Compound & Space group & Method & Result \\
\hline
C9H6FeO8 & #2 & r²SCAN+rVV10 & average partial charge on iron by Bader partitioning 0.94 e; average partial charge on hydrogen by Bader partitioning 0.07 e; average partial charge on carbon by Bader partitioning 0.89 e; average partial charge on oxygen by Bader partitioning -1.18 e \\
Y2MgIrO6 & #146 & r²SCAN & average partial charge on yttrium by Bader partitioning 2.24 e; average partial charge on magnesium by Bader partitioning 1.76 e; average partial charge on iridium by Bader partitioning 1.71 e; average partial charge on oxygen by Bader partitioning -1.32 e \\
CoH4C6O3 & #2 & r²SCAN+rVV10 & average partial charge on cobalt by Bader partitioning 0.70 e; average partial charge on hydrogen by Bader partitioning 0.07 e; average partial charge on carbon by Bader partitioning 0.44 e; average partial charge on oxygen by Bader partitioning -1.21 e \\
Sc5Ir2Ga5 & #71 & r²SCAN & average partial charge on scandium by Bader partitioning 1.47 e; average partial charge on iridium by Bader partitioning -1.98 e; average partial charge on gallium by Bader partitioning -0.68 e \\
CsHgZnCl5 & #15 & r²SCAN+rVV10 & average partial charge on cesium by Bader partitioning 0.88 e; average partial charge on mercury by Bader partitioning 0.97 e; average partial charge on zinc by Bader partitioning 1.18 e; average partial charge on chlorine by Bader partitioning -0.61 e \\
TiNiPdAu & #119 & r²SCAN & average partial charge on titanium by Bader partitioning 1.55 e; average partial charge on nickel by Bader partitioning -0.15 e; average partial charge on palladium by Bader partitioning -0.57 e; average partial charge on gold by Bader partitioning -0.84 e \\
Sr2AgMoO6 & P21/c & r²SCAN & average partial charge on silver by Bader partitioning 1.01 e; average partial charge on strontium by Bader partitioning 1.64 e; average partial charge on molybdenum by Bader partitioning 2.82 e; average partial charge on oxygen by Bader partitioning -1.19 e \\
K2PdRh2O6 & C2/m & r²SCAN & average partial charge on potassium by Bader partitioning 0.85 e; average partial charge on palladium by Bader partitioning 1.38 e; average partial charge on rhodium by Bader partitioning 1.35 e; average partial charge on oxygen by Bader partitioning -0.96 e \\
FeSb2O3Br2 & P-1 & r²SCAN+U+rVV10 & average partial charge on iron by Bader partitioning 1.43 e; average partial charge on antimony by Bader partitioning 1.87 e; average partial charge on oxygen by Bader partitioning -1.31 e; average partial charge on bromine by Bader partitioning -0.63 e \\
C14H14ClNO2S & P-1 & r²SCAN+rVV10 & average partial charge on carbon by Bader partitioning 0.00 e; average partial charge on hydrogen by Bader partitioning 0.09 e; average partial charge on oxygen by Bader partitioning -1.39 e; average partial charge on nitrogen by Bader partitioning -1.41 e; average partial charge on sulfur by Bader partitioning 3.14 e; average partial charge on chlorine by Bader partitioning -0.23 e \\
ZrRuSi & #189 & r²SCAN & average partial charge on zirconium by Bader partitioning 1.64 e; average partial charge on ruthenium by Bader partitioning -0.94 e; average partial charge on silicon by Bader partitioning -0.70 e \\
Nb2Rh9Cu & P4/mmm & r²SCAN & average partial charge on niobium by Bader partitioning 1.52 e; average partial charge on rhodium by Bader partitioning -0.36 e; average partial charge on copper by Bader partitioning 0.23 e \\